Simulation summary

When GeTeU (I4/mmm) is calculated with DFT-r2SCAN (remark: the crystal is unstable), the energy released on reaction with ice is 3.17 eV per molecule.